[r²SCAN+rVV10] RbScSiSe4 (space group P21/m): electron mass (along b) = 0.65 m_e, electron mass (at 8° from a) = 1.4 m_e, electron mass (at 8° from the normal to the ab plane) = 11 m_e
[optB88-vdW] tetragonal BaAu2InBi (space group #119), Ga on the In site (GaIn), 1/5 substitution (remark: doubtful: it includes the strain energy of another functional's geometry): substitution energy = 0.10 eV
[r²SCAN+rVV10] rhombohedral CuInP2Se6 (copper indium selenophosphate) (space group #148): energy of formation = -0.30 eV per atom
[DFT-PBEsol] Mn4FePtNi4 (space group P4mm): lattice constant a = 2.893 Å, lattice constant c = 14.40 Å, density = 9.720 g/cm³, mean distance to the nearest neighbour = 2.476 Å, shortest distance from Pt to its first shell of neighbours = 2.557 Å, longest distance from Pt to its first shell of neighbours = 3.023 Å
[DFT (r2SCAN)] tetragonal VFe5 (space group #123): states at the Fermi level per eV per atom of its element (V 3d) = 0.41, states at the Fermi level per eV per atom of its element (Fe 3d) = 0.41
[r²SCAN+rVV10] triclinic C8H10Br3Cu2NO2 (space group #2): bulk modulus = 17 GPa
[r²SCAN+U] Mg2VF6 (space group P42/mnm): site moments (V) = 2.28 μB
[hybrid DFT (HSE06)] PbMgSn2Br8 (space group P2/m): computed band gap = 3.04 eV
[r²SCAN+U] monoclinic Ca2Co(BO3)2 (space group #12): energy above hull = 20 meV/atom, density = 3.71 g/cm³
[r²SCAN+SOC] ScAgGe (space group P-62m), holes (remark: The undoped crystal's own electrons and holes change the coefficient by 10 μV/K or more up to 10²⁰ per cm³ at 300 K, up to 10²¹ at 600 K and up to 10²¹ at 900 K, and the second set's often at heavier doping and lower temperature too. Those values, of which some even have their sign reversed, hang on the overlap, and on giving electrons and holes the same relaxation time. r2SCAN can close a real gap. HSE06 gives these bands no gap): Seebeck coefficient at 300 K (doping 1e+18 per cm³) = -16 μV/K, Seebeck coefficient at 300 K (doping 1e+19 per cm³) = -16 μV/K, Seebeck coefficient at 300 K (doping 1e+20 per cm³) = -13 μV/K, Seebeck coefficient at 300 K (doping 1e+21 per cm³) = 38 μV/K
[DFT (r2SCAN)] rhombohedral Ba3C6NF2 (space group #160): net moment = 0.00 μB per atom
[DFT (r2SCAN)] orthorhombic potassium sulfocyanate: density = 1.93 g/cm³, energy above competing phases = 32 meV/atom, cohesive energy = 4.57 eV/atom [experimental value: density 1.886 g/cm³ (printed as relative density)]
[LC-ωPBE] triclinic HfPtS4 (space group #1): computed band gap = 6.46 eV
[DFT (r2SCAN)] cubic Ba2TmReO6 (space group #225): plasma frequency = 1.87 eV, rms Fermi velocity = 2.21 ×10⁵ m/s, resistivity times mean free path = 33.0 ×10⁻¹⁶ Ω m², spin polarisation of current = 100 %
[vdW-DF-C09] trigonal PtAg2CuAl4 (space group #156): volume = 15.9 Å³ per atom
[GW (G0W0 from r²SCAN)] rhombohedral CdZn3Te4 (space group #160): computed band gap = 2.03 eV